[r2SCAN] garnet-type Ca₃O₁₂Te₂Zn₃, neutral vacancy on the Te sublattice, Te-rich regime: formation enthalpy = 12.16 eV
[r2SCAN] tetragonal Ga₄LaSr (No. 119): ρλ product along [001] = 26.63 10⁻¹⁶ Ω m²
[r2SCAN] rhombohedral ordered Mg₁.₅Zn₃.₅Pd (No. 166): ρλ figure of merit along the worst transport axis = 13.4 ×10⁻¹⁶ Ω m²
[r2SCAN] monoclinic CoCuTe₄ (No. 12): ρλ figure of merit along the worst transport axis = 38.4 ×10⁻¹⁶ Ω m²
[HSE06] triclinic Cl₅Cs₃Ni (No. 2): calculated energy band gap = 3.83 eV
[r2SCAN shifted to the HSE06 gap] monoclinic Cs₂O₅Rb₄Zn₂ (No. 12): n(589 nm) at 38° from c = 1.78, refractive index n along [010] at λ = 589 nm = 1.85, n (λ = 589 nm, E at 39° to a) = 1.87
[r2SCAN shifted to the HSE06 gap + SOC] rhombohedral BiLa₃Rb₄S₈ (No. 166): absorption threshold for vertical transitions at α = 1 μm⁻¹ = 3.06 eV, calculated absorption onset energy minus bandgap = 0.16 eV, absorption threshold for vertical transitions at α = 10 μm⁻¹ = 3.12 eV, direct absorption coefficient at 589 nm = 0.00 per μm, theoretical maximum power conversion efficiency of a 0.5 μm thick solar cell from direct absorption = 3.7 %
[r2SCAN+rVV10] rhombohedral MnSnTe₂ (No. 166), at T = 300 K (remark: metallic, and in good metals electrons carry most of the heat; the lattice part leaves out scattering by electrons, so may be too high): a-axis lattice thermal conductivity of a single 100 nm grain = 1.4 W m⁻¹ K⁻¹, b-axis lattice thermal conductivity of a single 100 nm grain = 1.4 W m⁻¹ K⁻¹, lattice thermal conductivity κL of an individual 100 nm crystallite along the c axis = 1.7 W m⁻¹ K⁻¹
[MACE-MPA-0+D3(BJ) (machine-learned potential)] tetragonal Cu₂HgI₄, [001] axis strained by +3%, remaining dimensions unchanged (remark: without LO-TO splitting): highest phonon wavenumber at q = 0 (without LO–TO splitting) = 135 cm⁻¹
[r2SCAN+rVV10] Cmcm YSi(010) on R-3 ZnGeO3(0001) (remark: this method failed a lab check: work of separation): interfacial work of separation = 2.03 J/m2
[r2SCAN+rVV10] tetragonal HgK₂S₄Ti (No. 82): hole effective mass in the ab plane = 2.2 m0, hole effective mass along c = 1.7 m0
[HSE06 with spin-orbit coupling where it matters, over all directions] anatase O₂Ti: CBM effective mass = 0.64 m0; vs experiment: electron mass = 1 m_e (anatase, approximate)
[HSE12+SOC] HfNbSnTi, (110) surface slab, about 12 Å thick, with aluminum in place of the outermost tin: E_vac − EF = 4.44 eV
[r2SCAN+U] monoclinic CMnO₃ (No. 13): ρ = 3.56 g/cm3, signed distance to the hull of all other phases (positive above) = 35 meV/atom; vs experiment: CMnO3 (rhodochrosite, R-3c): density = 3.7 g/cm³ (at STP)
[r2SCAN] monoclinic NbO₅U (No. 12): calculated smallest direct band-gap energy Eg,dir = 1.21 eV
[r2SCAN] orthorhombic AuTi₄Zn₃ (No. 51): net spin moment = 0.53 μB per atom
[r2SCAN] non-crystalline Au₉Cu₂₁Mg₇₀ (remark: a learned potential made the glass): specific heat capacity in the harmonic approximation at 100 K = 0.315 J/g·K, specific heat capacity in the harmonic approximation at 150 K = 0.403 J/g·K, specific heat capacity in the harmonic approximation at 200 K = 0.447 J/g·K, specific heat capacity in the harmonic approximation at 250 K = 0.470 J/g·K, specific heat capacity in the harmonic approximation at room temperature = 0.484 J/g·K, specific heat capacity in the harmonic approximation at 400 K = 0.499 J/g·K
[r2SCAN] monoclinic Ba₂O₆PrRu (No. 12), at T = 300 K: a-axis lattice thermal conductivity of a single 100 nm grain = 1.7 W m⁻¹ K⁻¹, b-axis lattice thermal conductivity of a single 100 nm grain = 1.7 W m⁻¹ K⁻¹, lattice thermal conductivity κL of an individual 100 nm crystallite along the c axis = 1.8 W m⁻¹ K⁻¹
[r2SCAN] cubic ordered Cd₀.₂₅Zn₀.₇₅Se (No. 215), neutral vacancy on the Se sublattice, Se-rich regime: formation enthalpy = 3.39 eV
[r2SCAN+rVV10] triclinic C₆H₃CsN₂O₆ (No. 2): average Cs Bader charge = 0.93 e, average C Bader charge = 0.38 e, average O Bader charge = -0.77 e, average N Bader charge = 0.26 e, average H Bader charge = 0.30 e
[r2SCAN] monoclinic C₄MgY₈ (No. 12): bulk elastic modulus = 67 GPa
[HISS] trigonal CuIO₆Sr (No. 149), uniaxially strained by +1.5% along [1-100]: calculated energy band gap = 3.41 eV
[r2SCAN with HSE06 band edges] largely disordered Ir₃Ba/amorphous zirconia gate stack, with 7 interfacial O atoms per nm² (remark: a learned potential made the glass; doubtful): p-type SBH = 3.307 eV
[HSE06] tetragonal CsNaO (No. 129) (remark: The free layer's ionisation energy lies outside the usual range, so it may be wrong): calculated monolayer band gap = 1.30 eV